Computed values

r2SCAN run on BaCo2Ge2 in I4/mmm finished: volume of the unit cell = 201.8 Å³, number of atoms in the cell = 10
PBEsol run on CaGa3Ge in Cm finished: volume of the unit cell (Z = 2) = 203.1 Å³
LDA run on GaTaO4 in Cmmm finished: volume of the unit cell (12 atoms) = 128.0 Å³
PBE run on YZnPb in Imma finished: volume of the unit cell = 294.6 Å³, number of formula units Z = 4
r2SCAN run on CeIr2Zn20 in Fd-3m finished: volume of the unit cell = 2823 Å³, number of formula units Z = 8
r2SCAN run on AgCu3Zn4 in P4/mmm finished: volume of the unit cell (8 atoms) = 106.0 Å³
r2SCAN run on CaSnS2 in Fd-3m finished: volume of the unit cell (64 atoms) = 1557 Å³, volume per atom = 24.32 Å³
r2SCAN run on CaLaAlO4 in I4mm finished: volume of the unit cell (Z = 2) = 168.8 Å³
MACE-MPA-0 (machine-learned potential) run on BiSbTe2O7 in C2 finished: volume of the unit cell (22 atoms) = 388.4 Å³, volume per atom = 17.65 Å³
r2SCAN-L run on Cd4Mg2STe5 in P3m1 finished: volume of the unit cell = 393.9 Å³, number of atoms in the cell = 12, volume per atom = 32.83 Å³
MACE-MPA-0 (machine-learned potential) run on ω-Nb in P6/mmm finished: volume of the unit cell (3 atoms) = 55.82 Å³, volume per atom = 18.61 Å³
SCAN run on K2PtCl6-type Rb2TeCl6 finished: volume of the unit cell (36 atoms) = 1068 Å³, volume per atom = 29.65 Å³
r2SCAN+rVV10 run on KCuIF in P3m1 finished: volume of the unit cell (4 atoms) = 95.36 Å³
r2SCAN+rVV10 run on As4Sb4TeSe5 in P2/m finished: volume of the unit cell = 364.1 Å³, number of formula units Z = 1
Stillinger-Weber (force field) run on ordered Hg0.5Zn0.5Se0.5Te0.5 in R3m finished: volume of the unit cell (hexagonal axes) = 338.7 Å³, number of atoms in the cell = 12
LDA run on TiNiAl6 in C2/m finished: volume of the unit cell = 227.4 Å³, number of formula units Z = 2, volume per atom = 14.22 Å³
r2SCAN+U run on HoCrO4 in I4122 finished: volume of the unit cell = 310.8 Å³, number of atoms in the cell = 24, volume per atom = 12.95 Å³
SevenNet-l3i5 (machine-learned potential) run on PtNiGeSi in Pmn21 finished: volume of the unit cell = 117.2 Å³, number of formula units Z = 2, volume per atom = 14.65 Å³
PBEsol run on Co2NiPtGe2Si2 in I4mm finished: volume of the unit cell (32 atoms) = 405.6 Å³, volume per atom = 12.68 Å³
r2SCAN run on TlCoUS3 in Cmcm finished: volume of the unit cell (24 atoms) = 575.0 Å³
r2SCAN run on Ta3Fe3Co3ZnAl2 in Imm2 finished: volume of the unit cell (Z = 2) = 311.0 Å³
r2SCAN run on Ru4NiPdAl4 in Amm2 finished: volume of the unit cell (Z = 2) = 265.3 Å³
PBEsol run on CoPd in P-6m2 finished: volume of the unit cell = 25.50 Å³, number of atoms in the cell = 2, volume per atom = 12.75 Å³
GFN1-xTB (tight binding) run on ordered Sn0.5Ge0.125Si0.375 in R3m finished: volume of the unit cell (hexagonal axes, 24 atoms) = 667.8 Å³
SevenNet-0 (machine-learned potential) run on Rb2Au6SnSi in R3m finished: volume of the unit cell (hexagonal axes) = 797.1 Å³, number of formula units Z = 3
r2SCAN run on Co9P in R32 finished: volume of the unit cell (hexagonal axes) = 648.6 Å³, number of formula units Z = 6
r2SCAN run on CoZn2In in Pmmm finished: volume of the unit cell = 138.4 Å³, number of formula units Z = 2, volume per atom = 17.30 Å³
r2SCAN run on ZnMnSnO4 in P4122 finished: volume of the unit cell (Z = 4) = 335.2 Å³
PET-MAD-S 1.6 (machine-learned potential) run on YP in P63/mmc finished: volume of the unit cell (4 atoms) = 112.5 Å³
MACE-MPA-0 (machine-learned potential) run on CoAuSi2 in Pmn21 finished: volume of the unit cell (8 atoms) = 112.5 Å³, volume per atom = 14.07 Å³
PET-OMAD-S (machine-learned potential) run on bcc Ba finished: volume of the unit cell = 116.6 Å³, number of atoms in the cell = 2, volume per atom = 58.28 Å³
PET-OMat-S+D3(BJ) (machine-learned potential) run on NiPS3 in C2/m finished: volume of the unit cell (20 atoms) = 355.8 Å³, volume per atom = 17.79 Å³